DFT-HSE06 predicts that the lithium chromium tungsten oxide Li2Cr3WO8 (#9) has a largest absolute integrated magnetization in any Cr atomic sphere of 2.44 μ_B and a largest absolute integrated magnetization in any W atomic sphere of 0.43 μ_B.
r2SCAN+rVV10 gives La7GeBi2N2 (I4/mmm) a density of states at the Fermi level of 0.75 per eV per atom.
DFT-r2SCAN predicts that CrRu5Si4 (P4/mmm) has a max. atomic-sphere spin moment m_s of 2.74 μ_B.
r2SCAN with HSE06 band edges gives a P vacancy defect in zinc-blende AlP (at the allowed chemical potentials that minimize its formation energy) a defect formation energy with E_F halfway between the VBM and CBM of 2.61 eV.
DFT-r2SCAN predicts that CrIr5 (P-62m) has a Cr 3d contribution to N(E_F) in states per eV per Cr atom of 0.87 and an Ir 5d contribution to N(E_F) in states per eV per Ir atom of 0.79.
DFT-r2SCAN predicts that the hafnium zinc germanide Hf2ZnGe2 (#12) has a L* value of 77, a redness (a*) of 0.00, a b* (CIELAB color) of 3 and a CIELAB chroma of 3.
r2SCAN+rVV10 gives the magnesium tin telluride MgSnTe2 (#156) an effective mass of electrons in the (001) plane of 0.27 m_0 and an electron effective mass along [001] of 3.5 m_0.
r2SCAN+rVV10 gives Ag2Al2Te3Se (C2) an Ag 4d PDOS per atom integrated over occupied states of 9.9, a centre of gravity of the occupied Ag 4d states with respect to the top of the valence band of -3.55 eV, an Al 3p PDOS per atom integrated over occupied states of 1.8, a Te 5s PDOS per atom integrated over occupied states of 1.7, a centre of gravity of the occupied Te 5s states with respect to the top of the valence band of -11.22 eV and a Te 5p PDOS per atom integrated over occupied states of 4.6.
DFT-r2SCAN predicts that MoBaTeO5F2 (#14) has a magnitude of e²qQ/h at the Mo site of 2.53 MHz, a Mo NQR frequency ν_NQR (highest line) of 0.710 MHz, a zz component of the Te electric-field-gradient tensor in its principal axis system of -48.3 ×10²¹ V/m² and a tellurium electric field gradient (EFG) asymmetry parameter of 0.13.
DFT-r2SCAN gives the strontium magnesium germanide SrMgGe3 (#63) a Sr 4d contribution to N(E_F) in states per eV per Sr atom of 0.27, a Ge 4s contribution to N(E_F) in states per eV per Ge atom of 0.043 and a Ge 4p contribution to N(E_F) in states per eV per Ge atom of 0.31.
PET-OMAD-S (machine-learned potential) gives CdAg2SiTe4 (#121) a softest optical mode frequency at q = 0 (negative if unstable) of 30.27 cm-1.
r2SCAN+rVV10 gives the strontium copper aluminum telluride SrCuAlTe3 (#11) a m_e* of 0.49 m_0.
DFT-r2SCAN predicts that La2Ni2Al3 (C2/m) has a zz component of the La electric-field-gradient tensor in its principal axis system of -21.6 ×10²¹ V/m², a lanthanum electric field gradient (EFG) asymmetry parameter of 0.94, a magnitude of e²qQ/h at the La site of 107 MHz, a La NQR frequency ν_NQR (highest line) of 20.9 MHz, a zz component of the Ni electric-field-gradient tensor in its principal axis system of 2.31 ×10²¹ V/m² and a nickel electric field gradient (EFG) asymmetry parameter of 0.20.
r2SCAN+rVV10 shifted to the HSE06 gap predicts that PbO (I4/m) has a calculated absorption threshold measured from the band-gap energy of 0.41 eV, a direct absorption onset at α = 10 μm⁻¹ of 2.92 eV, a direct-transition absorption coefficient α(589 nm) of 0.00 per μm and a theoretical maximum power conversion efficiency of a 0.5 μm thick solar cell from direct absorption of 10.4 %.
PET-OMat-S (machine-learned potential) gives the manganese nitride Mn2N (#194) a softest optical mode frequency at q = 0 (negative if unstable) of 167.7 cm-1.
r2SCAN+U predicts that Mn2P5O16 (#13) has a calculated direct gap E_g^dir of 0.18 eV.
r2SCAN+rVV10 predicts that the cesium sodium lithium arsenide CsNaLiAs (#11) has a nearest-neighbour Li–As distance of 2.60 angstrom, a nearest-neighbour Na–Li distance of 2.89 angstrom and a nearest-neighbour Cs–Li distance of 3.52 angstrom.
HSE06+D3 predicts that AlGeSe (R-3m) has a magnetic moment per atom of 0.0 μ_B/atom.
DFT-r2SCAN gives intermetallic Ca4AgIn12 (#229) a bulk modulus B of 45 GPa.
DFT-r2SCAN predicts that the gadolinium tungsten oxide Gd2W2O9 (#14) has a ΔE_hull of 0.0 meV per atom, a cohesive energy per atom of 6.79 eV/atom, a density of 8.51 g/cm³ and a DFT+SOC formation energy of -2.970 eV/atom. Experimentally, Gd2W2O9 (P21/c) has a formation enthalpy of -3795 kJ/mol (298 K).
DFT-r2SCAN gives Sr3Al2O6 (R-3) a clamped-ion permittivity ε_∞ computed with the r2SCAN functional of 3.02.
r2SCAN with hybrid band edges predicts that amorphous NdScO3 on top of 4H-SiC (remark: a learned potential made the glass; 4f levels left out) has a valence-band offset ΔE_v (hole barrier) of 1.981 eV.
HSE06+SOC predicts that free carriers (electrons) in calcium niobium fluoride CaNb2F12 (#5) (remark: The electrons are so heavy that they may hop rather than move in bands, which the calculation assumes) has a thermopower at 600 K for a doping level of 1e+18 cm⁻³ of -852 μV/K, a thermopower at 600 K for a doping level of 1e+19 cm⁻³ of -653 μV/K, a thermopower at 600 K for a doping level of 1e+20 cm⁻³ of -455 μV/K and a thermopower at 600 K for a doping level of 1e+21 cm⁻³ of -257 μV/K.
r2SCAN+rVV10 shifted to the HSE06 gap predicts that the indium gallium aluminum telluride In2GaAlTe4 (#5) has a calculated absorption threshold measured from the band-gap energy of 0.17 eV, a direct absorption onset at α = 10 μm⁻¹ of 1.31 eV, a direct-transition absorption coefficient α(589 nm) of 25 per μm and a theoretical maximum power conversion efficiency of a 0.5 μm thick solar cell from direct absorption of 23.4 %.
r2SCAN+rVV10 with HSE06 band edges predicts that a vanadium dopant on a Sn site in zinc tin antimonide ZnSnSb2 (#122) (at the allowed chemical potentials that minimize its formation energy) (remark: further charges may be stable) has a defect formation energy with E_F halfway between the VBM and CBM of 1.22 eV.
DFT-r2SCAN predicts that intermetallic CaAu4In2Al (#166) has an average Bader charge of Ca of 1.45 e, an average Bader charge of Au of -1.10 e, an average Bader charge of In of 0.57 e and an average Bader charge of Al of 1.80 e.
DFT-r2SCAN predicts that Ta5Ga2C3 (R-3m) has a Ta 5d contribution to N(E_F) in states per eV per Ta atom of 0.35, a Ga 4s contribution to N(E_F) in states per eV per Ga atom of 0.003, a Ga 4p contribution to N(E_F) in states per eV per Ga atom of 0.059 and a C 2p contribution to N(E_F) in states per eV per C atom of 0.032.
DFT-r2SCAN gives double perovskite NbCrSr2O6 a saturation magnetisation μ_0M_s of 0.00 T.
DFT-HSE06 gives a Sc dopant on a Si site complexed with an Al dopant on a Si site in 4H-SiC (remark: another spin is within 0.1 eV) a defect magnetic moment μ in the q = 0 state of 0 μ_B.
DFT-PBEsol predicts that the lithium cobalt iridium silicide LiCoIrSi (#166) (2:2 superlattice) has a formation energy from the elements of -0.6 eV/atom.
r2SCAN+D3(BJ)-ATM predicts that a Cl dopant on an O site (3-fold site) in orthorhombic CuGeO3 (substituted fraction x = 1/24) (remark: not the ground state) has a total spin magnetic moment of the cell of 7 μ_B and a largest atomic spin magnetic moment of 0.699 μ_B.
r2SCAN+U predicts that Ca2FeAlO5 (Pnma) has a density-of-states mass of conduction electrons of 23 m_0, an effective density of states in the conduction band at 300 K of 2.7e+21 per cm³, an energy difference from the first conduction band to the next with the same spin of 0.00 eV, a hole eff. mass of 1.3 m_0, a valence band DOS mass of 2.9 m_0 and a valence band effective density of states N_v at 300 K of 1.3e+20 per cm³.